First-principles data

| Compound | Space group | System | Theory | Remark | Result |
|---|---|---|---|---|---|
| hafnium scandium nitride HfScN$_2$ | P4/mmm | m/n superlattice, m = 1, n = 1 | DFT (PBEsol) | - | resistivity times mean free path, ρλ (along c) 10.64 10⁻¹⁶ Ω m² |
| YSi2 | R-3m | on the lattice of CaSi2 | r2SCAN meta-GGA | - | resistivity times mean free path, ρλ (along c) 27.35 10⁻¹⁶ Ω m² |
| intermetallic Zr$_2$Ga | I4/mcm | - | DFT (PBEsol) | - | resistivity times mean free path, ρλ (along c) 8.838 10⁻¹⁶ Ω m² |
| Ti2NbCN2 | P3m1 | - | DFT (PBEsol) | - | resistivity times mean free path, ρλ (along c) 8.344 10⁻¹⁶ Ω m²; transverse speed of sound in a polycrystal 5.527 km/s; elastic Debye temperature 848.9 K |
| hexagonal titanium diboride | - | -4.5% (0001) biaxial strain | r2SCAN meta-GGA | - | resistivity times mean free path, ρλ (along c) 21.94 10⁻¹⁶ Ω m²; energy relative to the unstrained cell 82.94 meV/atom; mean in-plane stress, positive in tension -37.55 GPa |
| NiAs-type rhodium monotelluride | - | - | DFT (PBEsol) | - | resistivity times mean free path, ρλ (along c) 8.160 10⁻¹⁶ Ω m² |
| rutile-type iridium dioxide | - | under 1.5 GPa | DFT (PBEsol) | - | resistivity times mean free path, ρλ (along c) 15.46 10⁻¹⁶ Ω m² |
| TiAl3-type TaGa$_3$ | - | +1.2% (001) biaxial strain | r2SCAN meta-GGA | doubtful | resistivity times mean free path, ρλ (along c) 38.57 10⁻¹⁶ Ω m² |
| NbSiAs | P4/nmm | -1% (001) biaxial strain | r2SCAN meta-GGA | - | resistivity times mean free path, ρλ (along c) 81.68 10⁻¹⁶ Ω m²; energy relative to the unstrained cell 3.604 meV/atom; mean in-plane stress, positive in tension -3.649 GPa |
| zirconium monosulfide (ZrS) | P4/nmm | - | DFT (PBEsol) | - | resistivity times mean free path, ρλ (along c) 20.22 10⁻¹⁶ Ω m² |
| aluminum germanide Al$_2$Ge | I4/mcm | - | DFT (PBEsol) | - | resistivity times mean free path, ρλ (along c) 7.037 10⁻¹⁶ Ω m² |
| lanthanum nickel silicide LaNi$_2$Si$_2$ | I4/mmm | - | r2SCAN meta-GGA | - | resistivity times mean free path, ρλ (along c) 10.60 10⁻¹⁶ Ω m² |
| δ-Al3Ni2 | P-3m1 | at 6 GPa | DFT (PBEsol) | - | resistivity times mean free path, ρλ (along c) 18.17 10⁻¹⁶ Ω m² |
| RuO2 | P42/mnm | -0.5% uniaxial strain along [001] | DFT (PBEsol) | - | resistivity times mean free path, ρλ (along c) 10.98 10⁻¹⁶ Ω m²; energy relative to the unstrained cell 0.338 meV/atom; uniaxial stress, positive in tension -2.029 GPa |
| InZnSb | P4/nmm | on the lattice of NaZnSb | DFT (PBEsol) | - | resistivity times mean free path, ρλ (along c) 15.17 10⁻¹⁶ Ω m² |
| cubic ReO3 | Pm-3m | +1.2% biaxial strain in the (001) plane | DFT (PBEsol) | - | resistivity times mean free path, ρλ (along c) 13.25 10⁻¹⁶ Ω m²; energy relative to the unstrained cell 8.029 meV/atom; mean in-plane stress, positive in tension 7.928 GPa |